{"formula": "ScMo4Cr2O17", "sg": "P-3m1", "xc": "PBE+U", "magnetic moment [μB/formula unit]": 0.00}
{"formula": "orthorhombic Cs2NaOsO6", "sg": "Fmm2", "xc": "r²SCAN", "remark": "the magnetic order is undecided", "magnetic moment [μB/formula unit]": 1.0}
{"formula": "Ca2ZnSn3", "sg": "P63/mmc", "xc": "r²SCAN", "magnetic moment [μB/formula unit]": 0.00}
{"formula": "orthorhombic Rb2CuBr2Cl2", "sg": "Cmce", "xc": "r2SCAN+rVV10", "magnetic moment [μB/formula unit]": 0.00}
{"formula": "monoclinic Mg2V4O9", "sg": "C2/c", "xc": "r2SCAN+U", "magnetic moment [μB/formula unit]": 6.0}
{"formula": "monazite cerium phosphate", "xc": "r2SCAN0", "magnetic moment [μB/formula unit]": 1.00}
{"formula": "orthorhombic Sc6Si2Bi", "sg": "Immm", "xc": "r²SCAN", "magnetic moment [μB/formula unit]": 0.00}
{"formula": "trigonal BaSr2Fe2SnO9", "sg": "P-3m1", "xc": "r²SCAN", "remark": "another spin order may be lower", "magnetic moment [μB/formula unit]": 8.00}
{"formula": "orthorhombic BaCu2GeS4", "sg": "I222", "xc": "r2SCAN+rVV10", "magnetic moment [μB/formula unit]": 0.00}
{"formula": "Ir2AlSi3", "sg": "Pn-3m", "xc": "r²SCAN", "magnetic moment [μB/formula unit]": 0.00}
{"formula": "tetragonal Sr2RuNbO6", "sg": "P4/mmm", "xc": "PBE+rVV10L", "magnetic moment [μB/formula unit]": 1.19}
{"formula": "NaFe(TeO3)2", "sg": "P21/c", "xc": "r²SCAN", "magnetic moment [μB/formula unit]": 0.00}
{"formula": "tetragonal AgCuAl2S4", "sg": "I-4", "xc": "r2SCANh", "magnetic moment [μB/formula unit]": 0.00}
{"formula": "LaPuO5", "sg": "C2/c", "xc": "r2SCAN+U", "magnetic moment [μB/formula unit]": 0.00}
{"formula": "monoclinic RbMn5S8", "sg": "C2/m", "xc": "r²SCAN", "remark": "another spin order may be lower", "magnetic moment [μB/formula unit]": 16.06}
{"formula": "cubic NiFe", "sg": "Pm-3m", "xc": "r²SCAN", "magnetic moment [μB/formula unit]": 3.74}
{"formula": "tetragonal MnIrCoAl", "sg": "P4/nmm", "xc": "MS-B86bl", "remark": "another spin order may be lower", "magnetic moment [μB/formula unit]": 4.30}
{"formula": "tetragonal Fe2Ni3Cu", "sg": "P4/mmm", "xc": "r²SCAN", "remark": "another spin order may be lower", "magnetic moment [μB/formula unit]": 7.35}
{"formula": "monoclinic PdPt2RhSe4I2F2", "sg": "Pm", "xc": "rev-vdW-DF2", "magnetic moment [μB/formula unit]": 0.00}
{"formula": "Na5SbS4I2", "sg": "Amm2", "xc": "r2SCAN+rVV10", "magnetic moment [μB/formula unit]": 0.00}
{"formula": "rhombohedral In3Ti3AlAs7", "sg": "R3m", "xc": "HSE06", "remark": "another spin order may be lower", "magnetic moment [μB/formula unit]": 1.76}
{"formula": "cubic TaVMoOs", "sg": "F-43m", "xc": "r²SCAN", "magnetic moment [μB/formula unit]": 0.00}
{"formula": "rhombohedral Na5AuAs2", "sg": "R-3m", "xc": "r2SCAN+rVV10", "magnetic moment [μB/formula unit]": 0.00}
{"formula": "orthorhombic ZrFeCo", "sg": "Imma", "xc": "PBE", "magnetic moment [μB/formula unit]": 2.11}